First-principles data

HSE predicts that ZrRuFeGe (#216) has a wavenumber of the lowest-lying optical phonon at the Brillouin zone centre (negative if imaginary) of 190.6 cm^-1.